Simulation summary

| formula | space group | functional | density of states at the Fermi level [per eV per atom] |
|---|---|---|---|
| La5PtSb2 | Pbam | r²SCAN+rVV10 | 0.70 |